Computed values

Task: estimate the r2SCAN+rVV10 result for Al₂Ca₂Se₅ [P-3m1].
Answer: mh (∥ ab) 0.72 m_e

Task: estimate the r²SCAN result for Nb₂K₄O₇ [C2/m].
Answer: effective mass of holes in the b direction 4.5 m_e, mh* (4° from a*) 5.5 m_e and mh* (4° from c) 6.6 m_e

Task: estimate the r2SCAN+rVV10 result for Eu₂I₃Br [P3m1].
Answer: mh (∥ ab) 13 m_e

Q: What does r2SCAN+rVV10 give for Cd₂At₃Br [Pmm2]?
A: The hole effective mass along a is 0.37 m_e, the hole mass parallel to the c-axis is 6.2 m_e and the effective mass of holes in the b direction is 10 m_e.